Calculated properties

r²SCAN+SOC predicts that Sn3O4 (P42/mbc) has a spin splitting ΔEVB of 0.00 meV, a valence-band linear Rashba/Dresselhaus spin-splitting coefficient of 0.00 eV Å, a conduction-band spin splitting of 0.00 meV and a k-linear conduction-band spin-splitting coefficient of 0.00 eV Å.

r²SCAN+SOC predicts that US₂O₉ (P-1, No. 2) has a spin splitting ΔEVB of 0.00 meV, a valence-band linear Rashba/Dresselhaus spin-splitting coefficient of 0.00 eV Å, a conduction-band spin splitting of 0.00 meV and a k-linear conduction-band spin-splitting coefficient of 0.00 eV Å.